First-principles data

diamond cubic silicon (Fd-3m, no. 227), nearest-neighbor Zn_Si–In_Si pair | hybrid DFT (HSE06) | net spin moment (charge 0) 1 μB | net spin moment (charge -1) 0 μB
monoclinic zirconium dioxide, nearest-neighbor Mg_Zr–Ca_Zr pair | hybrid DFT (HSE06) (remark: the host may rearrange around Ca_Zr–Mg_Zr(-2)) | net spin moment (charge -2) 0 μB
α-beryllia, B_Be defect | hybrid DFT (HSE06) | net spin moment (charge +1) 0 μB | net spin moment (charge -1) 0 μB | net spin moment (charge -3) 0 μB
zircon-type hafnium orthosilicate, nearest-neighbor Y_Hf–Si_Hf pair | hybrid DFT (HSE06) (remark: the host may rearrange around Si_Hf–Y_Hf(+1)) | net spin moment (charge +1) 2 μB
cubic zinc telluride, nearest-neighbor Al_Zn–Al_Zn pair | hybrid DFT (HSE06) | net spin moment (charge +2) 0 μB | net spin moment (charge 0) 0 μB
beta-Ga2O3 (C2/m), In on Ga's site next to Li on Ga's site | hybrid DFT (HSE06) (remark: the host may rearrange around In_Ga–Li_Ga(+1); another spin is within 0.1 eV) | net spin moment (charge +1) 1 μB
CuAu-I ordered InGaAs2 (P-4m2, no. 115), nearest-neighbor Si_Ga–S_As pair, ordered alloy | hybrid DFT (HSE06) | net spin moment (charge +2) 0 μB
wurtzite gallium(III) nitride, nearest-neighbor Sc_Ga–O_N pair | hybrid DFT (HSE06) | net spin moment (charge +1) 0 μB
tetragonal STO (I4/mcm, no. 140), Al_Ti defect | hybrid DFT (HSE06) (remark: sensitive to the host's soft mode; the perfect host can distort, which the reference lacks) | net spin moment (charge +1) 2 μB | net spin moment (charge -1) 0 μB
wurtzite AlN (P63mc), N vacancy | hybrid DFT (HSE06) (remark: another spin is within 0.1 eV) | net spin moment (charge -1) 0 μB
anatase (titania), nearest-neighbor Y_Ti–Y_Ti pair | hybrid DFT (HSE06) (remark: the host may rearrange around Y_Ti–Y_Ti(+2)) | net spin moment (charge +2) 2 μB
diamond-cubic germanium (Fd-3m, no. 227), nearest-neighbor In_Ge–C_Ge pair | hybrid DFT (HSE06) | net spin moment (charge -1) 0 μB
cubic boron arsenide (F-43m, no. 216), nearest-neighbor C_As–As_B pair | hybrid DFT (HSE06) (remark: As_B–C_As(0) can rearrange into a lower defect; As_B–C_As can rearrange into a lower defect) | net spin moment (charge 0) 1 μB
cubic indium(III) oxide, nearest-neighbor v_In–Ti_In pair | hybrid DFT (HSE06) (remark: the host may rearrange around Ti_In–v_In(+2)) | net spin moment (charge +2) 2 μB
baddeleyite-type hafnia, nearest-neighbor v_Hf–Sn_Hf pair | hybrid DFT (HSE06) (remark: the host may rearrange around Sn_Hf–v_Hf(-1); Sn_Hf–v_Hf can rearrange into a lower defect) | net spin moment (charge -1) 1 μB
zinc-blende InP (F-43m), Cd on In's site next to a vacancy of P | hybrid DFT (HSE06) | net spin moment (charge +2) 0 μB | net spin moment (charge 0) 0 μB
wurtzite ZnO (P63mc), Li on Zn's site next to N on O's site | hybrid DFT (HSE06) | net spin moment (charge -1) 1 μB
BN (F-43m), Mg on B's site next to a vacancy of B | hybrid DFT (HSE06) (remark: Mg_B–v_B can rearrange into a lower defect) | net spin moment (charge -3) 1 μB